DFT results

Q: What does r2SCAN+U+rVV10 give for Co2Sb2O5 in C2/c?
A: The unit cell volume (36 atoms) is 631.8 Å³.

Q: What does DFT-PBE give for tetragonal SrCoCO₂ in P4/mmm, tetragonal?
A: The cell volume (5 atoms) is 59.54 Å³.

Q: What does r2SCAN+rVV10 give for AgHgAuS2 in C2/c?
A: The unit-cell volume (20 atoms) is 455.0 Å³.

Task: estimate the DFT-PBEsol result for MnP-type MoAs.
Answer: volume of the conventional unit cell (8 atoms) 126.9 Å³

Q: What does r2SCAN+rVV10 give for rhombohedral AuIn₂Te in R3̄m, rhombohedral?
A: The volume of the unit cell (hexagonal axes) is 308.9 Å³, the number of atoms in the cell is 12 and the volume per atom is 25.74 Å³.

Q: What does r2SCAN+D4 give for tetragonal LiBiTe₂ in P4mm, tetragonal?
A: The volume of the conventional unit cell (4 atoms) is 123.3 Å³.

Q: What does SevenNet-0 (machine-learned potential) give for hexagonal Zr₁₀Al₃As₃ in P6̄2m, hexagonal?
A: The volume of the unit cell is 327.9 Å³, the number of atoms in the cell is 16 and the volume per atom is 20.50 Å³.

Task: estimate the DFT-r2SCAN result for tetragonal Nb₅RuGe₂ in P4̄m2, tetragonal.
Answer: conventional cell volume 130.5 Å³ and number of atoms in the cell 8